| Crystal | Symmetry | Functional | Result |
|---|---|---|---|
| monoclinic NbPa2Na3N6 | #12 | r2SCAN shifted to the HSE06 gap | index of refraction at 589 nm for light polarized perpendicular to the ab-plane 2.34; refractive index n along [100] at λ = 589 nm 3.07; index of refraction for b-polarized light (589 nm) 3.07 |
| triclinic C17H15N7O | #2 | r2SCAN+rVV10 shifted to the HSE06 gap | real part of the refractive index at 589 nm with the electric field 52° off the b axis 1.58; n(589 nm) at 30° from the a axis 1.93; real part of the refractive index at 589 nm with the electric field 38° off the b axis 2.31 |
| C12H15N5O3 | P-1 | r2SCAN+rVV10 shifted to the HSE06 gap | n(589 nm) at 35° from the a axis 1.51; real part of the refractive index at 589 nm with the electric field 48° off the b axis 1.84; 589 nm refractive index for polarization 21° off the c-axis 2.04 |
| triclinic selenium monosulfide (SeS) | #1 | r2SCAN+rVV10 shifted to the HSE06 gap | real part of the refractive index at 589 nm with the electric field 40° off the b axis 2.65; n(589 nm) at 12° from the a axis 2.88; 589 nm refractive index for polarization 4° off the c-axis 3.48 |
| monoclinic Ag2As2O7 | #12 | r2SCAN shifted to the HSE06 gap | n(589 nm) at 32° from the a axis 2.10; 589 nm refractive index for polarization 50° off the c-axis 3.08; index of refraction for b-polarized light (589 nm) 4.70 |
| RbLaMnWO6 | P21 | r2SCAN+U shifted to the HSE06 gap | index of refraction for c-polarized light (589 nm) 2.17; index of refraction for b-polarized light (589 nm) 2.23; refractive index n along [100] at λ = 589 nm 2.24 |
| MnSnGe2Br8 | P-1 | r2SCAN+U+rVV10 shifted to the HSE06 gap | n(589 nm) at 47° from the a axis 2.41; 589 nm refractive index for polarization 32° off the c-axis 2.43; real part of the refractive index at 589 nm with the electric field 35° off the b axis 2.49 |
| KAuF4 | I4/mcm | r2SCAN shifted to the HSE06 gap | refractive index at 589 nm (E ⊥ c) 1.55; index of refraction for c-polarized light (589 nm) 1.64 |